DFT results

compound	symmetry	functional	result
niccolite (nickel arsenide)	-	PET-OMat-S (machine-learned potential)	volume of the unit cell (4 atoms) 57.48 Å³
CaLa2ZrO6	R-3	PBEsol	volume of the unit cell (hexagonal axes, 30 atoms) 439.4 Å³; volume per atom 14.65 Å³
Cd2AgIn	F-43m	PET-OMat-S (machine-learned potential)	volume of the unit cell (Z = 4) 358.6 Å³
pyrochlore ruthenate Eu2Ru2O7	-	r2SCAN	volume of the unit cell (88 atoms) 1089 Å³
Pd6Ga	R-3	r2SCAN	volume of the unit cell (hexagonal axes) 313.5 Å³; number of formula units Z 3
Mg2SSe	P3m1	PET-MAD-S 1.6 (machine-learned potential)	volume of the unit cell 195.9 Å³; number of formula units Z 2
ZrTiO2	P-6	r2SCAN	volume of the unit cell 139.2 Å³; number of formula units Z 3
Mg2GaIn3O8	R3m	PBEsol	volume of the unit cell (hexagonal axes, 42 atoms) 507.0 Å³; volume per atom 12.07 Å³